Simulation summary

Sr2ZnSbAs (Cmc21)
functional: r2SCAN and r2SCAN+rVV10
remark: signs depend on the cell's orientation
purely electronic Pockels coefficient r51: -1.22 pm/V
purely electronic Pockels coefficient r23: 0.09 pm/V
purely electronic Pockels coefficient r13: -1.03 pm/V
purely electronic Pockels coefficient r33: 0.19 pm/V
purely electronic Pockels coefficient r42: 0.09 pm/V

Ru6Sc5Zr(001) surface (No. 71), film 13.5 angstroms in thickness
functional: r2SCAN
WF: 4.1 eV

C10H6Cl2N2S2 (P-1)
functional: r2SCAN+rVV10
E above hull: 277 meV per atom
cohesive energy per atom: 5.00 eV atom⁻¹
density: 1.79 g/cm3

FeGa2Sc6 (No. 189)
functional: r2SCAN
R(450 nm): 42 %
R(550 nm): 42 %
R(633 nm): 46 %
R(650 nm): 47 %

In2NbV5 (No. 115)
functional: r2SCAN
computed bandgap energy: 0.0 eV

C7H7N5O2S (No. 2)
functional: r2SCAN+rVV10
bulk modulus divided by modulus of rigidity: 1.85
v_l: 3.64 km s⁻¹
transverse elastic wave velocity v_t: 2.04 km s⁻¹
average sound velocity: 2.27 km s⁻¹
Debye temperature θ_D: 311 K
lower limit of lattice thermal conductivity: 0.91 W m⁻¹ K⁻¹

F5PdRb2 (No. 123), -2.4% isotropic strain within the (100) plane
functional: PBEsol
softest optical mode frequency at q = 0 (negative if unstable): 57.42 cm⁻¹

Pd12AlBi3 (P4/mmm)
functional: r2SCAN
density of states at the Fermi energy: 0.49 per eV per atom